First-principles data

hexagonal Rb3Rh2I9 (space group P63/mmc) by HSE06 hybrid DFT => calculated band gap E_g 1.6 eV
orthorhombic KLaMgS3 (space group Pnma) by r²SCAN+rVV10 => modulus of the lanthanum nuclear quadrupole coupling e²Qq/h 33.4 MHz, highest ν_NQR(La) 6.85 MHz, principal component of the electric field gradient at the magnesium site 1.20 ×10²¹ V/m², EFG asymmetry parameter η at the Mg site 0.14, modulus of the magnesium nuclear quadrupole coupling e²Qq/h 5.76 MHz, highest ν_NQR(Mg) 1.72 MHz
rhombohedral KSc3Cr2O8(OH)6 (space group R-3m) by r2SCAN meta-GGA => K 3p orbital occupancy per atom 6.0, VBM-referenced center of mass of the occupied K 3p partial DOS -10.50 eV, Sc 3d orbital occupancy per atom 1.1, VBM-referenced center of mass of the occupied Sc 3d partial DOS -2.49 eV, Cr 3d orbital occupancy per atom 3.9, VBM-referenced center of mass of the occupied Cr 3d partial DOS -3.63 eV
orthorhombic MgCoNi (space group Amm2) by a learned potential, on slabs that it relaxed and DFT didn't => area-weighted surface energy of the Wulff shape (MLIP-relaxed slabs, no DFT relaxation) 1.84 J/m^2, surface area share of the dominant form in the equilibrium morphology (slabs relaxed by ML potential, not DFT) 21 %, equilibrium morphology flatness from MLFF-optimised slabs without DFT re-optimisation 1, Wulff shape elongation (MLIP-relaxed slabs, no DFT relaxation) 1.06, ECS sphericity from MLFF-relaxed slabs without DFT relaxation 0.97
tetragonal BaPdAlSi2 (space group I4mm) by HSE06 hybrid DFT (remark: without LO-TO splitting) => ω_max(Γ) 309 1/cm
La4O (space group Pm-3m) by r2SCAN meta-GGA => formation energy -1.2 eV per atom
monoclinic MnPdHg (space group Cc) by r2SCAN meta-GGA (remark: the magnetic order is undecided) => maximum atomic magnetic moment μ_max 4.22 Bohr magnetons, volume magnetization μ_0M 0.00 T, magnitude of the spin polarisation of the Fermi-level density of states 0.00 %, lowest energy among non-FM spin configurations, referenced to FM -4.9 meV per magnetic atom
tetragonal ZrOTe (space group P4/nmm) by r²SCAN+rVV10 shifted to the HSE06 gap => calculated onset energy in excess of the band gap E_g 0.41 eV, direct absorption onset at α = 10 μm⁻¹ 1.97 eV, direct absorption coefficient at 589 nm 16 per μm, ideal PCE at 0.5 μm absorber thickness (direct transitions only) 21.6 %
Sc4SnO (space group C2/c) by r2SCAN meta-GGA => C44 55.3 GPa, C55 51.3 GPa, C66 47.5 GPa, C15 -4.7 GPa, C25 8.2 GPa, C35 -4.2 GPa
rhombohedral NaCdI3 (space group R-3), biaxially strained by +2% in the (0001) plane, cell otherwise fixed by PBEsol+D3(BJ) => hole effective mass (harmonic mean over directions) 1.245 m₀
orthorhombic ScHf2Sb (space group Cmcm) by r2SCAN meta-GGA => C11 137 GPa, C12 52.5 GPa, C13 81.3 GPa, C22 195 GPa, C23 54.5 GPa, C33 136 GPa
tetragonal LaMg4Cu2 (space group P42/mnm) by r2SCAN meta-GGA => width of the hyperbolic frequency range 0.00 eV, ⟨ε_2^inter⟩ (800–2500 nm) 52